Task: estimate the DFT (r2SCAN) result for IrP2 in P21/c.
Answer: entropy of lattice vibrations at 50 K 2.4 J/(mol K), entropy of lattice vibrations at 100 K 12.6 J/(mol K), entropy of lattice vibrations at 200 K 38.4 J/(mol K), entropy of lattice vibrations at 298 K 60.6 J/(mol K), entropy of lattice vibrations at 600 K 107.7 J/(mol K) and entropy of lattice vibrations at 1000 K 144.6 J/(mol K)

Q: What does DFT (r2SCAN) give for HfZrMnRu intermetallic in P4mm?
A: The convex hull distance ΔE_hull is 112 meV/atom, the cohesive energy (E_coh) is 5.78 eV per atom, the Fermi-level density of states is 0.74 per eV per atom, the Sommerfeld parameter γ from the bare DOS at EF is 7.00 mJ/(mol K²), the ρ is 10.11 g/cm3 and the E_form (SOC) is -0.389 eV per atom.

Task: estimate the PBEsol+DMFT result for MoIr intermetallic in P4/mmm (with the lattice vectors of VIr).
Answer: electronic specific-heat coefficient γ 2.212 mJ/(mol K²)

Task: estimate the DFT (PBEsol) result for WMo2Pt in P4/mmm.
Answer: min. optical phonon freq. at Γ (imag. as negative) 126.7 cm-1, directionally averaged linear coefficient of thermal expansion (CTE) at 300 K 6.940 ppm/°C, overall Grueneisen parameter (T = 300 K) 2.355, Cp(300 K) 98.80 J/(mol K) and S at 298.15 K 142.56 J/(mol K)

Task: estimate the DFT (r2SCAN) result for ScV3Ru4 intermetallic in P4/mmm.
Answer: convex hull distance ΔE_hull 37 meV/atom, cohesive energy (E_coh) 5.79 eV per atom, Fermi-level density of states 0.86 per eV per atom, Sommerfeld parameter γ from the bare DOS at EF 16.24 mJ/(mol K²) and ρ 8.90 g/cm3

Q: What does DFT (r2SCAN) give for La2Mg2Sn3 in C2/m?
A: The convex hull distance ΔE_hull is 72 meV/atom, the cohesive energy (E_coh) is 3.65 eV per atom, the Fermi-level density of states is 0.46 per eV per atom, the Sommerfeld parameter γ from the bare DOS at EF is 7.63 mJ/(mol K²), the ρ is 5.35 g/cm3 and the E_form (SOC) is -0.643 eV per atom.

Q: What does DFT (r2SCAN) give for FeCo3 intermetallic in Imma?
A: The convex hull distance ΔE_hull is 3 meV/atom, the cohesive energy (E_coh) is 4.82 eV per atom, the Fermi-level density of states is 0.66 per eV per atom, the Sommerfeld parameter γ from the bare DOS at EF is 6.20 mJ/(mol K²) and the ρ is 8.64 g/cm3.

Task: estimate the r2SCAN, harmonic result for Ni5Ta3O12 (nickel tantalum oxide) in R3c.
Answer: high-to-low edge ratio of the lowest-lying vibrational band gap at the r2SCAN level (1 if no gap opens) 1.13, E_ZPE (r2SCAN) 60.7 meV/atom and phonon entropy at 298 K calculated with r2SCAN 420 J/(mol K)

Q: What does PBEsol+DMFT give for ScHfNi2 intermetallic in Cmmm?
A: The electronic specific-heat coefficient γ is 9.064 mJ/(mol K²).

Q: What does PBEsol+DMFT give for Co3Pt2PdNi2 intermetallic in Pmmm?
A: The electronic specific-heat coefficient γ is 178.88 mJ/(mol K²).

Task: estimate the DFT (r2SCAN) result for Sr2Mg4Pt3 intermetallic in P-62m.
Answer: convex hull distance ΔE_hull 5 meV/atom, cohesive energy (E_coh) 3.83 eV per atom, Fermi-level density of states 0.32 per eV per atom, Sommerfeld parameter γ from the bare DOS at EF 6.66 mJ/(mol K²), ρ 7.04 g/cm3 and E_form (SOC) -0.740 eV per atom

Task: estimate the PBEsol+DMFT result for MnCu4S5 (manganese copper sulfide) in I-4 (+1% (001) biaxial strain).
Answer: electronic specific-heat coefficient γ 23.36 mJ/(mol K²)